{"compound": "orthorhombic intermetallic AgCuAu2Sn2(100) surface", "space_group": "Immm", "system": "film 7.9 angstroms in thickness", "method": "r2SCAN meta-GGA", "average nearest-neighbour interatomic distance [Å]": 2.689, "separation of the film's two opposite outermost atomic planes [Å]": 6.020, "shortest interatomic distance [Å]": 2.627}
{"compound": "monoclinic silver mercury indium sulfide (AgHg2InS4)", "space_group": "Cm", "system": "conduction-band electrons", "method": "HSE06 + spin-orbit coupling", "maximum S²σ/τ at 300 K [×10¹⁰ W/(m K² s)]": 1.3, "maximum S²σ/τ at 600 K [×10¹⁰ W/(m K² s)]": 3.5, "maximum S²σ/τ at 900 K [×10¹⁰ W/(m K² s)]": 6.4}
{"compound": "tetragonal LaRhNiSnAs(100) surface", "space_group": "P4/nmm", "system": "film 12.8 angstroms in thickness", "method": "r2SCAN meta-GGA", "calculated band-gap energy [eV]": 0.0}
{"compound": "tetragonal strontium antimonide (Sr11Sb10)", "space_group": "I4/mmm", "method": "r2SCAN+rVV10", "net spin magnetic moment including spin–orbit interaction [μB per formula unit]": 0.82}
{"compound": "orthorhombic AlAsTe", "space_group": "Pca2_1", "system": "at 600 kelvin", "method": "r2SCAN meta-GGA", "wavenumber below which vibrational modes carry 50% of the heat current [cm^-1]": 63, "wavenumber below which vibrational modes carry 90% of the heat current [cm^-1]": 99}
{"compound": "rhombohedral intermetallic Sc4RuInGa2", "space_group": "R-3m", "method": "r2SCAN meta-GGA", "absorption cross section per unit volume of a small sphere in water from 400 to 700 nm [μm²/μm³]": 12, "absorption cross section per unit volume of a small sphere in water from 700 to 1350 nm [μm²/μm³]": 5.2}
{"compound": "rhombohedral BSiAsN4", "space_group": "R3", "method": "HSE06+BSE", "ground-state direct-exciton binding energy [eV]": 1.098, "lowest bright exciton energy [eV]": 4.561, "BSE refractive index at 589 nm": 2.033}
{"compound": "tetragonal magnesium potassium tin sulfide (MgK2SnS4)", "space_group": "P-42m", "method": "DFT (PBEsol)", "remark": "without LO-TO splitting", "highest optical phonon frequency at Γ [cm^-1]": 347}
{"compound": "Hg0.257Cd0.743Te", "space_group": "F-43m", "system": "random alloy", "method": "HSE06 hybrid DFT", "calculated electronic band gap Eg with SOC included [eV]": 0.84, "calculated band-gap bowing [eV]": 0.21}
{"compound": "triclinic C24H48N2O2", "space_group": "P-1", "method": "r2SCAN+rVV10", "shear modulus G [GPa]": 7.9, "E [GPa]": 19.5, "Poisson's ratio": 0.23, "mass density [g/cm³]": 1.19, "bulk modulus [GPa]": 11.7, "elastic anisotropy index Aᵁ": 0.87}
{"compound": "trigonal Ti3Sn2S5Se5", "space_group": "P3m1", "system": "at 8 GPa", "method": "HSE06+D3(BJ)", "electronic density of states near the Fermi level (within about 0.4 eV) [states/eV per atom]": 0.132}
{"compound": "monoclinic CaH2P2O7", "space_group": "C2/c", "system": "Na-for-Ca substitution", "method": "r2SCAN with HSE06 band edges", "remark": "further charges may be stable", "no-phonon line energy for electron trapping by the defect in charge state 0 [eV]": 5.25, "relaxation energy for electron capture in charge state 0 [eV]": 1.78, "average phonon energy for electron capture in charge state 0 [meV]": 102, "lower-bound Huang-Rhys factor for capture of an electron by the defect with charge 0": 17.5, "classical electron capture barrier for charge state 0 [eV]": 1.70, "PL band maximum ħω_max for radiative capture of a CBM electron in charge state 0 [eV]": 3.47}